{"formula": "D019 La₃Al", "xc": "r2SCAN", "unit cell volume [Å³]": 247.4, "number of atoms in the cell": 8}